First-principles data

a β-Al₀.₅In₀.₅GaO₃/β-AlIn₀.₅Ga₀.₅O₃ heterostructure on β-Ga₂O₃(001) was studied in a dielectric-dependent hybrid + SOC, where its conduction band offset of the second layer with respect to the first layer equals 0.172 eV, its calculated band gap of the first layer equals 4.81 eV and its calculated band gap of the second layer equals 5.14 eV.
Within DFT-r2SCAN, Hf₅Nb₃ (P3m1) is found to have a calculated density of 11.80 g cm⁻³, an energy relative to the most stable decomposition products of 77 meV atom⁻¹, a cohesive energy of the solid of 6.31 eV/atom and a density of states at the Fermi level of 0.95 per eV per atom.
Within r²SCAN+rVV10, Ag2Te3 (R-3m) is found to have a resistivity–mean free path product along the worst axis of 12.3 ×10⁻¹⁶ Ω m².
Within r²SCAN+rVV10, a (101̄1) slab of AgSbTe₂ (silver antimony telluride) (R3̄m) (a half-occupied layer of Ag termination above Te) is found to have a half the trace of the surface stress tensor (tensile positive) of -0.9 N/m.
Within DFT-r2SCAN, Ta2FeCo3 (R-3m) is found to have an ε2^inter(0.5 eV) of 109, an ε2^inter(0.75 eV) of 76, an ε2^inter(1 eV) of 47, an ε2^inter(1.25 eV) of 37, an ε2^inter(1.5 eV) of 34 and an ε2^inter(2 eV) of 28.
Mg₂Ni₃O₈ (C2/m) was studied in r²SCAN+U, where its mean on-site force constant Φii of Mg equals 141 N/m, its mean on-site force constant Φii of Ni equals 607 N/m and its mean on-site force constant Φii of O equals 261 N/m.
PSI (P3m1) was studied in HSE06+D3, where its calculated band gap equals 1.74 eV.
Within DFT-r2SCAN, the 121Sb Mössbauer spectrum of ordered CoSb₀.₅As₀.₅ (Pmma) is found to have a Sb IS vs. InSb of 1.33 mm/s, an e²qQ for Sb of -5.37 mm/s, an EFG tensor eigenvalue Vzz for Sb of 12.3 ×10²¹ V/m² and a quadrupole asymmetry parameter for antimony of 0.13.
Within r²SCAN-L, ZrSi₂C₃ (Imm2) ((100) biaxial strain, ε = -1.2%) is found to have an E_strained − E_unstrained of 5.315 meV atom⁻¹ and an average in-plane stress (tensile positive) of -5.650 GPa.
Zr₈NbBi₂ (C2/m) was studied in DFT-r2SCAN, where its Zr–Nb nearest-neighbor distance equals 3.01 Å, its closest Zr–Zr contact distance equals 3.01 Å and its Zr–Bi nearest-neighbor distance equals 3.02 Å.
Within r²SCAN+rVV10, C₁₁H₁₈O₃S₂ (P2₁) is found to have a mh* (∥ b) of 15 m₀.
Ca₂ZnHfS₅ (Cmc2₁) was studied in DFT-r2SCAN, where its vibrational free energy F_vib at T = 50 K equals 36 meV atom⁻¹, its vibrational free energy F_vib at T = 100 K equals 33 meV atom⁻¹, its vibrational free energy F_vib at T = 200 K equals 16 meV atom⁻¹, its vibrational free energy F_vib at T = 298 K equals -11 meV atom⁻¹, its vibrational free energy F_vib at T = 600 K equals -136 meV atom⁻¹ and its vibrational free energy F_vib at T = 1000 K equals -360 meV atom⁻¹.
KLiSnSe₂ (C2/m) was studied in DFT-HSE06, where its calculated minimum direct band gap equals 1.90 eV, its calculated band gap including spin-orbit coupling equals 1.59 eV and its calculated SOC-corrected minimum direct gap equals 1.85 eV.
Within DFT-r2SCAN, La₁₃Al₂ (P1̄) is found to have a magnetization M of 0.05 μB per atom.
Within DFT-r2SCAN, W4Cr9 (R-3m) is found to have a magnetization M of 0.00 μB per atom.
Within DFT (LDA), ordered Ga₀.₅Al₀.₅As (100) (Imm2) (7.4 Å thick film) is found to have a work function φ of 5.38 eV.